{"compound": "W2Co", "space_group": "I4/mcm", "method": "r2SCAN meta-GGA", "optical reflectivity R at 450 nm [%]": 55, "optical reflectivity R at 550 nm [%]": 57, "optical reflectivity R at 633 nm [%]": 58, "optical reflectivity R at 650 nm [%]": 58}
{"compound": "L12 Ni3Sn", "method": "r2SCAN meta-GGA", "optical reflectivity R at 450 nm [%]": 47, "optical reflectivity R at 550 nm [%]": 65, "optical reflectivity R at 633 nm [%]": 71, "optical reflectivity R at 650 nm [%]": 71}